NaRuO3 in No. 167 | r2SCAN meta-GGA | unit cell volume (hexagonal axes, Z = 6) 322.8 Å³ | volume per atom 10.76 Å³
TiNbGaAl in Pmmm | HISS | unit cell volume (Z = 1) 63.47 Å³
RbLiZn2O3 in No. 136 | r2SCAN meta-GGA | unit cell volume (28 atoms) 363.2 Å³
Cd2Zn2SSe3 in No. 6 | DFT (PBEsol) | unit cell volume 195.2 Å³ | number of formula units Z 1
FeB-type titanium monosilicide | DFT (PBEsol) | unit cell volume 116.4 Å³ | number of formula units Z 4
GaAlSe3 in No. 74 | DFT (PBEsol) | unit cell volume (20 atoms) 427.1 Å³
Pu7AsBr12 in No. 148 | r2SCAN+U | unit cell volume (hexagonal axes, Z = 3) 2177 Å³ | volume per atom 36.28 Å³
Tb2TeS2 in No. 71 | r2SCAN+rVV10 | unit cell volume 301.5 Å³ | number of formula units Z 2
RbSm(CO3)2 in No. 15 | r2SCAN meta-GGA | unit cell volume (Z = 4) 563.6 Å³
SnGeS4 in No. 82 | PBE+D3(BJ) (remark: doubtful: it relaxed to a cell whose proportions differ from the given one's by over 8%) | unit cell volume 295.5 Å³ | number of formula units Z 2 | volume per atom 24.62 Å³
Ho3ScO6 in R-3 | r2SCAN+rVV10 | unit cell volume (hexagonal axes) 823.8 Å³ | number of formula units Z 6 | volume per atom 13.73 Å³
Sr3Fe2Ge4O14 in No. 5 | PBE+U | unit cell volume (Z = 2) 633.0 Å³
ScCo2BSi in No. 42 | DFT (PBEsol) | unit cell volume 228.9 Å³ | number of formula units Z 4 | volume per atom 11.45 Å³
Na2AuH5 in I4mm | PET-OMat-S (machine-learned potential) | unit cell volume (Z = 2) 203.3 Å³
RbHgAlF6 in No. 149 | SevenNet-l3i5 (machine-learned potential) | unit cell volume 165.4 Å³ | number of atoms in the cell 9
LiCu3O8 in No. 38 | DFT (PBE) | unit cell volume (Z = 2) 277.2 Å³
KEu2InS4 in No. 121 | r2SCAN+rVV10 | unit cell volume (Z = 2) 382.7 Å³
HfAg2In in Fm-3m | r2SCAN-L | unit cell volume (16 atoms) 307.7 Å³ | volume per atom 19.23 Å³
hexagonal cesium manganese fluoride | PBE+U | unit cell volume (30 atoms) 532.5 Å³ | volume per atom 17.75 Å³
LiPd2Al in No. 123 | r2SCAN meta-GGA | unit cell volume 54.00 Å³ | number of formula units Z 1
MgScZr2C in No. 123 | DFT (PBEsol) | unit cell volume (Z = 1) 94.37 Å³
TiMo2CN2 in No. 8 | HSE06 hybrid DFT | unit cell volume (Z = 2) 117.4 Å³
Ti2Nb3Ni5 in No. 123 | r2SCAN meta-GGA | unit cell volume (Z = 1) 138.1 Å³
Li4In2AlAs in No. 12 | MACE-MPA-0 (machine-learned potential) | unit cell volume (16 atoms) 287.5 Å³
YAl2InN4 in No. 65 | PET-OMat-S (machine-learned potential) | unit cell volume 185.0 Å³ | number of formula units Z 2 | volume per atom 11.56 Å³
BaAgIn6 in No. 123 | BEEF-vdW | unit cell volume 239.9 Å³ | number of formula units Z 1
InGaSb2 in No. 156 | DFT (PBEsol) | unit cell volume 126.3 Å³ | number of formula units Z 1
SrAgAu2Ga in No. 119 | r2SCAN meta-GGA | unit cell volume 223.6 Å³ | number of atoms in the cell 10
Be2SnSiP4 in No. 82 | DFT (PBEsol) | unit cell volume 287.1 Å³ | number of atoms in the cell 16
SrRhF6 in No. 148 | SevenNet-l3i5 (machine-learned potential) | unit cell volume (hexagonal axes) 401.6 Å³ | number of atoms in the cell 24
KBaAs in No. 216 | r2SCAN+rVV10 | unit cell volume 466.8 Å³ | number of formula units Z 4
WP in P-6m2 | PET-OMat-S (machine-learned potential) | unit cell volume (2 atoms) 29.21 Å³ | volume per atom 14.60 Å³